Hf2Zr2S3Se5 (P1) by r²SCAN+D3(BJ) -> a-axis lattice constant 3.724 angstrom, length of lattice vector b 6.447 angstrom, c 12.71 angstrom
MnSb3 (Im-3) by r²SCAN+rVV10 -> occupation n_3d per Mn atom 5.6, centroid of the occupied Mn 3d PDOS (EF = 0) -3.44 eV, occupation n_5s per Sb atom 1.8, centroid of the occupied Sb 5s PDOS (EF = 0) -9.57 eV, occupation n_5p per Sb atom 3.4, centroid of the occupied Sb 5p PDOS (EF = 0) -3.20 eV
YSc5Cu6 (Immm) by r2SCAN -> Im ε_inter at ħω = 3 eV 7.4, Im ε_inter at ħω = 5 eV 8.3
CuPdF4 (P21/c) by r²SCAN+rVV10 -> E above hull 67 meV atom⁻¹, cohesive energy Ec 3.60 eV atom⁻¹, ρ 5.38 g cm⁻³
Li6Sr3Ta2O11 (Pmma), 300 K by r2SCAN -> 100 × F_cubic/F_harmonic at classical thermal displacements 18, percent of heat-carrying phonon scattering due to four-phonon processes 7, tunnelling contribution as a percentage of thermal conductivity 24
La3Cu2Ge4 (C2/m), uniaxially strained by -1.2% along [100] by r2SCAN -> electronic density of states near the Fermi level (within about 0.2 eV) 0.422 states/eV per atom, energy relative to the unstrained structure 1.451 meV atom⁻¹, tension-positive uniaxial stress -1.551 GPa
Fe3Se4 (P63/m), keeping the Ti3Se4 lattice by PBEsol+DMFT -> highest long-lived on-site d-electron moment in the paramagnetic (PM) phase 1.598 μB, largest instantaneous d-shell moment m_inst 2.304 μB, mass enhancement factor 2.891
RhPd9Pt2 (P4/mmm) by r2SCAN -> magnetic moment at the Rh site 1.27 μB, magnetic moment at the Pt site 0.37 μB
Sr2Pd4Ga3 (Cmce) by r2SCAN -> bandwidth of hyperbolic dispersion 0.00 eV, mean imaginary dielectric constant ε₂ due to interband transitions at wavelengths of 800 to 2500 nm 44
YHf3Ru4 (R-3m) by r2SCAN -> bare conduction-electron plasma energy Ep 4.99 eV, energy of the lowest plasmon mode 12.55 eV, solar absorptivity of the opaque material 47 %, luminous transmittance of a 10 nm thick film 26 %, bandwidth of hyperbolic dispersion 0.00 eV, mean imaginary dielectric constant ε₂ due to interband transitions at wavelengths of 800 to 2500 nm 19
hexagonal LaSeF(0001)/orthorhombic DyCl3(010) interface by r²SCAN+rVV10 with HSE06 band edges (remark: 4f levels left out) -> valence band offset ΔEv (positive if lower in DyCl3) 4.00 eV, conduction band offset ΔEc (positive if lower in DyCl3) 1.66 eV
Bi2SnSe4 (R-3m), substitutional Ta impurity at the Bi site by a hydrogen-like model (on r²SCAN+rVV10's band mass) (remark: a hydrogen-like estimate) -> donor level below the CBM (HSE06) 0.00 eV, HSE06 energy separation between the deepest defect level and the nearest band edge 0.00 eV
BaSr2PbF8 (I4/mmm) by r²SCAN shifted to the HSE06 gap + SOC -> refractive index for 589 nm light polarised normal to the c axis 1.59, nc(589 nm) 1.60
BiMg2O2(AsO4) (Pnma) by r2SCAN -> electron self-trapping energy 0.38 eV, electron polaron level depth (E_CBM − ε_pol) 1.44 eV, small electron polaron binding energy on a metal or metalloid site 0.38 eV
MgCd(NO2)4·2H2O (C2/c) by r2SCAN -> C44 11.7 GPa, C55 12.0 GPa, C66 10.9 GPa, C15 -0.8 GPa, C25 -1.7 GPa, C35 -0.2 GPa
AsPO4 (Cmcm) by HSE06 -> ρ 3.397 g cm⁻³, mean NN distance 1.591 angstrom, a-axis lattice constant 6.606 angstrom, length of lattice vector b 6.487 angstrom, c 7.752 angstrom